First-principles data

Q: What does HSE give for InGaSe3 (space group P61)?
A: The unit cell volume is 827.4 Å³ and the number of atoms in the cell is 30.

Task: estimate the SevenNet-0 (machine-learned potential) result for hexagonal Sb2 Se3 V3 (space group #189).
Answer: unit cell volume 169.7 Å³ and number of formula units Z 1

Q: What does PET-OMat-S+D3(BJ) (machine-learned potential) give for orthorhombic Cu1 S3 Ta1 (space group #62)?
A: The unit cell volume is 378.6 Å³ and the number of formula units Z is 4.

Q: What does GGA-PBEsol give for orthorhombic Ga1 Pd1 Sc1 (space group #62)?
A: The unit cell volume (Z = 4) is 202.1 Å³.

Q: What does GGA-PBEsol give for B1 HgTe?
A: The unit cell volume (8 atoms) is 215.8 Å³.

Q: What does r²SCAN give for YRu3Si7 (space group R-3c)?
A: The unit cell volume (hexagonal axes) is 993.3 Å³ and the number of formula units Z is 6.

Task: estimate the r²SCAN result for tetragonal Br5 Cd1 Cs3 (space group #140).
Answer: unit cell volume (36 atoms) 1481 Å³

Task: estimate the GGA-PBEsol result for AlP (space group P42/mnm).
Answer: unit cell volume 171.6 Å³ and number of atoms in the cell 8